crystal	symmetry	functional	result
hexagonal AlHf2B6	P6/mmm	r²SCAN	minimum B–B interatomic distance 1.77 angstrom; Al–B nearest-neighbor distance 2.46 angstrom; Hf–B nearest-neighbor distance 2.48 angstrom
orthorhombic PdRh5Zr6	Immm	r²SCAN	Zr–Rh nearest-neighbor distance 2.75 angstrom; Zr–Pd nearest-neighbor distance 2.85 angstrom
monoclinic C11H15Cl6NO3	P21	r2SCAN+rVV10	H–N nearest-neighbor distance 1.02 angstrom; H–O nearest-neighbor distance 1.02 angstrom; C–H nearest-neighbor distance 1.09 angstrom; C–O nearest-neighbor distance 1.22 angstrom; minimum C–C interatomic distance 1.50 angstrom; C–Cl nearest-neighbor distance 1.78 angstrom
Heusler AlZrPd2	Fm-3m	r²SCAN	Pd–Al nearest-neighbor distance 2.78 angstrom; Pd–Zr nearest-neighbor distance 2.78 angstrom
orthorhombic Sc4AsSe2	Cmcm	r²SCAN	Sc–Se nearest-neighbor distance 2.59 angstrom; Sc–As nearest-neighbor distance 2.69 angstrom
orthorhombic CuBaH3	Cmc21	r²SCAN	Cu–H nearest-neighbor distance 1.62 angstrom; Ba–H nearest-neighbor distance 2.70 angstrom
NaCl-type plutonium arsenide	-	r2SCAN+rVV10	Pu–As nearest-neighbor distance 2.96 angstrom
hexagonal In3CuSc8	P63mc	r²SCAN	Sc–Cu nearest-neighbor distance 2.60 angstrom; Sc–In nearest-neighbor distance 2.92 angstrom; minimum Sc–Sc interatomic distance 3.13 angstrom
MgTi5Mn4	P4/mmm	r²SCAN	Ti–Mn nearest-neighbor distance 2.50 angstrom; minimum Mg–Mg interatomic distance 3.01 angstrom
tetragonal PtSr2SbN	P4/mmm	r2SCAN+rVV10	Pt–N nearest-neighbor distance 1.88 angstrom; Sr–N nearest-neighbor distance 2.84 angstrom; Sr–Sb nearest-neighbor distance 3.40 angstrom
ZnAlGe2As4	Fmm2	r²SCAN	Zn–As nearest-neighbor distance 2.44 angstrom; Al–As nearest-neighbor distance 2.45 angstrom; Ge–As nearest-neighbor distance 2.48 angstrom
trigonal arsenic(III) selenide	P-3m1	r2SCAN+rVV10	As–Se nearest-neighbor distance 2.62 angstrom
tetragonal AlIr4Mg2Si3	P-4m2	r²SCAN	Ir–Si nearest-neighbor distance 2.35 angstrom; Ir–Al nearest-neighbor distance 2.47 angstrom; Mg–Ir nearest-neighbor distance 3.00 angstrom
monoclinic NaHBrCl	Cm	r2SCAN+rVV10	H–Cl nearest-neighbor distance 1.43 angstrom; H–Br nearest-neighbor distance 1.85 angstrom; Na–Cl nearest-neighbor distance 2.85 angstrom
tetragonal Ga5IrU	P4/mmm	r²SCAN	Ir–Ga nearest-neighbor distance 2.54 angstrom; minimum Ga–Ga interatomic distance 2.69 angstrom; U–Ga nearest-neighbor distance 2.97 angstrom
monoclinic In2K2Te3	C2/m	r2SCAN+rVV10	minimum In–In interatomic distance 2.77 angstrom; In–Te nearest-neighbor distance 2.85 angstrom; K–Te nearest-neighbor distance 3.51 angstrom